First-principles data

Formula	Space group	Case	Method	Remark	Result
monoclinic Cu$_{2}$TiTe$_{3}$	C2/m	wavelength: 2500, thickness: 10	r2SCAN+rVV10	only rough, in a semimetal	ratio of the second-largest to the largest principal plasma energy 0.40
tetragonal Ta$_{2}$Zn$_{3}$Al$_{14}$Ge	P4/nmm	-	DFT-r2SCAN	-	ratio of the second-largest to the largest principal plasma energy 1; solar absorptance of a flat surface 22 %; daylight transmittance at a film thickness of 10 nm 13 %; −Re(ε)/Im(ε) at a wavelength of 633 nm 0.78; optical reflectance for 633 nm light 75 %; ΔR between polarizations at 633 nm 10 points